compound  space group  method  result
SrVO<sub>3</sub>F  P2<sub>1</sub>/c  r2SCAN  unit-cell volume (24 atoms) 322.1 Å³
rock-salt MgS  Fm-3m  PET-OMat-S (machine-learned potential)  unit-cell volume 142.7 Å³; number of atoms in the cell 8